Calculations on stannite InZn2CuSe4 with DD-r2SCANH with spin-orbit coupling yield a computed band gap of 1.46 eV. Calculations on Fr2RbAlCl6 [Fm-3m] with r2SCAN + SOC yield a r2SCAN gap with the coupling of 5.42 eV. Calculations on RhScMg [I4mm] with PBEsol yield an elastic constant C44 of 56.42 GPa, a resistivity times mean free path, ρλ (mean over directions) of 50.55 10⁻¹⁶ Ω m², a Poisson's ratio (Hill average) of 0.280, a longitudinal speed of sound in a polycrystal of 4.974 km/s, a transverse speed of sound in a polycrystal of 2.752 km/s and an elastic Debye temperature of 347.7 K. Calculations on olivine-type Mg2SiS4 [Pnma] (at 600 K) with r²SCAN yield a frequency below which heat is carried in 100 nm grains (50%) of 78 cm-1 and a frequency below which heat is carried in 100 nm grains (90%) of 196 cm-1. With r2SCAN shifted to the HSE06 gap, we obtain for Sc3RhO6 [R-3] a refractive index at 589 nm (across c) of 2.18 and a refractive index at 589 nm (along c) of 2.17. With r2SCAN and HSE06, we obtain for CuBi2O4 [I4cm] a largest shear thickness coupling k2 of 9.1 %, a largest clamped film e31f of 0.83 C/m² and a largest harvesting figure of 5.2 GPa. Calculations on Ir2ZrSiGe [I4mm] with vdW-DF-C09 yield a density of states within about 0.4 eV of the Fermi level of 0.367 states/eV per atom. Calculations on ordered W0.5Mo0.5S2 [P-3m1] (at 600 K) with r2SCAN+rVV10 yield a cubic forces at classical thermal displacements percent of harmonic of 17, a four phonon percent of heat carrying phonons scattering of 9 and a tunnelling percent of conductivity of 0.00. Calculations on Al3GaYN5 [Imm2] with PET-OMat-S (machine-learned potential) yield a lowest optical phonon at the zone centre (negative if imaginary) of 97.77 cm⁻¹. With PBEsol, we obtain for TaSrO3 [I4/mcm] a volume of 13.0 Å³/atom. Calculations on Rb6OSI2 [Fm-3m] with r2SCAN+rVV10 yield an electrons per atom (filled shells, I 5p) of 5.7 and a band centre from the valence band top (filled shells, I 5p) of -3.32 eV. With r2SCAN+rVV10, we obtain for AgSn2Sb3 [Cc] an elastic constant (C44) of 14.7 GPa, an elastic constant (C55) of 14.7 GPa, an elastic constant (C66) of 19.6 GPa, an elastic constant (C15) of 5.3 GPa, an elastic constant (C25) of -5.3 GPa and an elastic constant (C35) of -0.7 GPa. Calculations on D022 Al3V (+2.4% shear strain between [100] and [001]) with r2SCAN-L yield a reflectance at 589 nm of 55.79 %, a refractive index at 589 nm of 5.310, an extinction coefficient at 589 nm of 2.869, a refractive index at 193 nm of 0.944 and an extinction coefficient at 193 nm of 3.130. With r²SCAN, we obtain for the (010) surface of CuB4O7 [Cmcm] (ending in O over 2 B (out of B2O4), Cu, 4 O (out of B2O4) and 2 O) a surface energy of 0.64 J/m2. Calculations on PdRuBr6 [C2/m] with HSE06 yield a computed least direct gap of 1.54 eV. With r2SCAN+rVV10 shifted to the HSE06 gap, we obtain for C4H3BrN2O [P21/c] a refractive index at long wavelengths of 1.86, an electronic permittivity of 3.45, a refractive index at 589 nm of 1.92, a birefringence at long wavelengths of 0.532, a birefringence at 589 nm of 0.585 and a Abbe number of 17. With r2SCAN+SOC, we obtain for TiTa2C3 [Pmmm] a density of states within about 0.4 eV of the Fermi level of 0.300 states/eV per atom. Calculations on RhPt3Si4 [Pm] with r²SCAN yield a nearest neighbours (Pt–Si) of 2.39 Å and a nearest neighbours (Rh–Si) of 2.39 Å. Calculations on BiInPd2Zr2 [I-42d] with r²SCAN yield an energy above hull of 0.0 meV/atom, a cohesive energy of 4.74 eV/atom, a density of 9.02 g/cm³ and a formation energy with spin-orbit coupling of -0.679 eV/atom. Calculations on Pu2FrCl6 [C2/m] with r2SCAN+U yield an energy above hull of 12 meV/atom and a density of 4.23 g/cm³. Calculations on the W_Hf defect in O-Hf-Si glass (16.7 at.% Hf and 16.7 at.% Si, balance O) (mean over sites) with HSE06 (remark: this method missed its lab check; a learned potential made the glass) yield a vertical level above valence band (charge 0 to +1) of 2.37 eV, a vertical level below conduction band (charge 0 to +1) of 3.57 eV, a vertical level above valence band (charge -1 to 0) of 3.28 eV and a vertical level below conduction band (charge -1 to 0) of 2.66 eV. With GW (G0W0@r2SCAN), we obtain for TiBa2O2S2 [P21/m] a computed smallest direct gap of 4.674 eV. Calculations on the Bi_i defect in Ta7BiO19 [P-6c2] with r2SCAN with HSE06 band edges (remark: further charges may be stable) yield a unpaired electrons (charge +3) of 0.00, a unpaired electrons (charge +1) of 0.00, a unpaired electrons (charge 0) of 1 and a unpaired electrons (charge -1) of 0.00. With r²SCAN, we obtain for ZnLiNa3TeO6 [C2] a highest phonon frequency of 692 cm-1, a highest longitudinal phonon frequency at gamma of 692 cm-1, a mean phonon frequency of 336 cm-1, a Debye temperature of the mean phonon frequency of 645 K, a widest phonon gap of 21 cm-1 and a zero point energy of 62.5 meV/atom. With r²SCAN, we obtain for Fr2MgFe(CN)6 [Fm-3m] a field gradient's asymmetry (N) of 0.00, a quadrupole coupling size (N) of 3.00 MHz and a highest NQR line (N) of 2.25 MHz. With r²SCAN, we obtain for Mg3O2 [P3m1] a formation energy of -2.10 eV/atom. Calculations on ordered BeSn0.5Ge0.5P2 [I-4] with PBEsol yield an elastic constant C13 of 54.83 GPa, an elastic constant C33 of 140.7 GPa, an elastic constant C44 of 69.36 GPa, a Poisson's ratio (Hill average) of 0.221, a longitudinal speed of sound in a polycrystal of 6.508 km/s and a transverse speed of sound in a polycrystal of 3.894 km/s. With r²SCAN, we obtain for Pd3NiV2 [Pmm2] a log moment slope with log volume of 3.30 and a hydrostatic bulk modulus of 181 GPa. With r2SCAN + SOC, we obtain for MoV2Se4S2 [P3m1] a magnetic anisotropy constant of -0.82 MJ/m³ and a magnetic anisotropy energy of -0.47 meV per magnetic atom. With r²SCAN, we obtain for Sn2Ru2Fe2TaY [P-4m2] a largest atomic moment of 2.64 μB, a magnetisation of 0.00 T, a size of the spin polarisation at Fermi level of 0.00 % and a lead of parallel spins over the best other order of -114.7 meV per magnetic atom. With r2SCAN+U, we obtain for IrPuKO6 [Imma] a formation energy of -1.83 eV/atom. With r2SCAN+U, we obtain for Cu2MnSbO4 [P-3m1] a wavelength (dip in reflectance) of 610 nm and a reflectance (dip in reflectance) of 21 %.